[r²SCAN+rVV10] MoS₄Se₂Te₂W₃ (space group P3m1): interband transition threshold = 0.99 eV, fraction of incident sunlight absorbed by an opaque specimen = 61 %, visible light transmittance of a 10 nm film = 33 %, width of the energy range where the principal components of Re ε differ in sign = 0.00 eV, interband ε2 averaged over 800–2500 nm = 1.3
[r²SCAN+rVV10] BaPtP (barium platinum phosphide) (space group P2₁/c): interband transition threshold = 0.46 eV, fraction of incident sunlight absorbed by an opaque specimen = 57 %, visible light transmittance of a 10 nm film = 38 %, width of the energy range where the principal components of Re ε differ in sign = 0.00 eV, interband ε2 averaged over 800–2500 nm = 13